DFT results

Co2PdSi2 in P4/mbm was studied in DFT-r2SCAN, where its unit cell dimension a equals 6.626 Å, its cell parameter along the c axis equals 2.624 Å, its mass per unit volume equals 8.084 g/cm3 and its average nearest-neighbor distance equals 2.377 Å. Within r2SCAN+rVV10, Tl2AgBrCl3 in No. 38 is found to have a main component Vzz of the EFG tensor at Tl of 2.04 ×10²¹ V/m², a ηQ(Tl) of 0.89, a main component Vzz of the EFG tensor at Ag of 6.28 ×10²¹ V/m², a ηQ(Ag) of 0.14, a main component Vzz of the EFG tensor at Br of 31.9 ×10²¹ V/m² and a ηQ(Br) of 0.01.